non-crystalline Al0.6La0.34Ta0.06O1.56 by r2SCAN+rVV10 (remark: a learned potential made the glass) => mean Born charge (Al) 2.72 e, mean Born charge (La) 4.01 e, mean Born charge (O) -2.12 e, mean Born charge (Ta) 5.18 e
non-crystalline Zr0.5Ta0.28Nb0.22O2.25 by r2SCAN+rVV10 (remark: a learned potential made the glass) => mean Born charge (Nb) 5.86 e, mean Born charge (O) -2.51 e, mean Born charge (Ta) 5.98 e, mean Born charge (Zr) 5.35 e
non-crystalline Si0.65Na0.35O1.475 by r2SCAN+rVV10 (remark: a learned potential made the glass) => mean Born charge (Na) 1.07 e, mean Born charge (O) -1.60 e, mean Born charge (Si) 3.05 e
non-crystalline SiOxNy (O:N = 77:23) by r2SCAN+rVV10 (remark: a learned potential made the glass; the cells have voids) => mean Born charge (N) -1.99 e, mean Born charge (O) -1.70 e, mean Born charge (Si) 3.17 e
non-crystalline In0.69Sn0.21Zn0.1O1.56 by r2SCAN+rVV10 (remark: a learned potential made the glass) => mean Born charge (In) 3.27 e, mean Born charge (O) -2.13 e, mean Born charge (Sn) 3.97 e, mean Born charge (Zn) 2.16 e
amorphous Al64Si36 oxide by r2SCAN+rVV10 (remark: a learned potential made the glass) => mean Born charge (Al) 2.76 e, mean Born charge (O) -1.73 e, mean Born charge (Si) 3.18 e
non-crystalline Si0.51B0.32Ge0.17O1.84 by r2SCAN+rVV10 (remark: a learned potential made the glass; the cells have voids) => mean Born charge (B) 2.17 e, mean Born charge (Ge) 3.17 e, mean Born charge (O) -1.57 e, mean Born charge (Si) 3.23 e
amorphous Ta52Si33Nb15 oxide by r2SCAN+rVV10 (remark: a learned potential made the glass) => mean Born charge (Nb) 5.74 e, mean Born charge (O) -2.23 e, mean Born charge (Si) 3.88 e, mean Born charge (Ta) 5.86 e